| Compound | Symmetry | Functional | Heat capacity at constant pressure at 300 K (r2SCAN) [J/(mol K)] |
|---|---|---|---|
| BeLi<sub>6</sub>O<sub>4</sub> | P6<sub>3</sub>mc, hexagonal | r²SCAN, quasi-harmonic to first order, at constant pressure, with the electrons' part, if any | 194 |
| C<sub>5</sub>MoTi<sub>4</sub> | R-3m, rhombohedral | r²SCAN, quasi-harmonic to first order, at constant pressure, with the electrons' part, if any | 179 |
| Fe7Ga | I4/mmm | r²SCAN, quasi-harmonic to first order, at constant pressure, with the electrons' part, if any | 189.6 |
| AsBi | R3m, rhombohedral | r²SCAN+rVV10, quasi-harmonic to first order, at constant pressure, with the electrons' part, if any | 49.0 |
| La<sub>3</sub>Te<sub>4</sub> | I-43d, cubic | r²SCAN, quasi-harmonic to first order, at constant pressure, with the electrons' part, if any | 181.3 |
| scheelite-type GeO<sub>4</sub>Zr | - | r²SCAN, quasi-harmonic to first order, at constant pressure, with the electrons' part, if any | 108.0 |
| HfTa3C2 | P-3m1 | r²SCAN, quasi-harmonic to first order, at constant pressure, with the electrons' part, if any | 123.0 |
| ZnMnSnO4 | P4122 | r²SCAN, quasi-harmonic to first order, at constant pressure, with the electrons' part, if any | 140.0 |
| Be<sub>2</sub>GeO<sub>4</sub> | P2<sub>1</sub>/c, monoclinic | r²SCAN, quasi-harmonic to first order, at constant pressure, with the electrons' part, if any | 105.7 |
| SrBiO3 | P21/c | r²SCAN, quasi-harmonic to first order, at constant pressure, with the electrons' part, if any | 110.5 |
| Y2ReC2 | Pnma | r²SCAN, quasi-harmonic to first order, at constant pressure, with the electrons' part, if any | 102.0 |
| Al<sub>2</sub>Ge<sub>2</sub>O<sub>7</sub> | C2/c, monoclinic | r²SCAN, quasi-harmonic to first order, at constant pressure, with the electrons' part, if any | 185 |
| OsSc<sub>2</sub> | I4/mmm, tetragonal | r²SCAN, quasi-harmonic to first order, at constant pressure, with the electrons' part, if any | 70.8 |
| ilmenite-type CuO<sub>3</sub>V | R-3, rhombohedral | r²SCAN+rVV10, quasi-harmonic to first order, at constant pressure, with the electrons' part, if any | 98.0 |
| CCoY | P4<sub>2</sub>/mmc, tetragonal | r²SCAN, quasi-harmonic to first order, at constant pressure, with the electrons' part, if any | 61.5 |
| Ni<sub>2</sub>Os<sub>4</sub>Sc<sub>3</sub> | C2/m, monoclinic | r²SCAN, quasi-harmonic to first order, at constant pressure, with the electrons' part, if any | 217.8 |
| BaGa<sub>2</sub>Se<sub>6</sub>Si | P1, triclinic | r²SCAN, quasi-harmonic to first order, at constant pressure, with the electrons' part, if any | 235 |
| ScIr(BO3)2 | R-3 | r²SCAN, quasi-harmonic to first order, at constant pressure, with the electrons' part, if any | 153 |
| AlKTe<sub>2</sub> | I4/mcm, tetragonal | r²SCAN, quasi-harmonic to first order, at constant pressure, with the electrons' part, if any | 97.6 |
| Mg<sub>2</sub>N<sub>2</sub>Zn | I4/mmm, tetragonal | r²SCAN, quasi-harmonic to first order, at constant pressure, with the electrons' part, if any | 99.0 |
| Sc9Al3O2 | P-3m1 | r²SCAN, quasi-harmonic to first order, at constant pressure, with the electrons' part, if any | 325 |
| GeRh<sub>4</sub>Zn<sub>3</sub> | P4/mmm, tetragonal | r²SCAN, quasi-harmonic to first order, at constant pressure, with the electrons' part, if any | 194.4 |
| ScZr3N4 | Pm-3m | r²SCAN, quasi-harmonic to first order, at constant pressure, with the electrons' part, if any | 160.8 |
| PtSi<sub>3</sub>Sr | I4mm, tetragonal | r²SCAN, quasi-harmonic to first order, at constant pressure, with the electrons' part, if any | 117.0 |
| Cu<sub>4</sub>MnSn | F-43m, cubic | r²SCAN, quasi-harmonic to first order, at constant pressure, with the electrons' part, if any | 148.2 |
| hexagonal GePd<sub>2</sub> | - | r²SCAN, quasi-harmonic to first order, at constant pressure, with the electrons' part, if any | 74.7 |
| B2 CoSc | - | r²SCAN, quasi-harmonic to first order, at constant pressure, with the electrons' part, if any | 47.4 |
| Ba<sub>2</sub>Fe<sub>2</sub>LiN<sub>3</sub> | C2/c, monoclinic | r²SCAN, quasi-harmonic to first order, at constant pressure, with the electrons' part, if any | 168.0 |
| B<sub>2</sub>O<sub>4</sub>Zn | I-4, tetragonal | r²SCAN, quasi-harmonic to first order, at constant pressure, with the electrons' part, if any | 95.2 |
| Al<sub>4</sub>As<sub>4</sub>CdS | R3m, rhombohedral | r²SCAN, quasi-harmonic to first order, at constant pressure, with the electrons' part, if any | 223 |
| H<sub>2</sub>Hf<sub>3</sub>Mg<sub>2</sub>N<sub>8</sub>Ta<sub>2</sub> | R-3m, rhombohedral | r²SCAN+rVV10, quasi-harmonic to first order, at constant pressure, with the electrons' part, if any | 292 |
| ordered Na<sub>0.2</sub>Li<sub>0.8</sub>F | R-3m, rhombohedral | r²SCAN, quasi-harmonic to first order, at constant pressure, with the electrons' part, if any | 44.6 |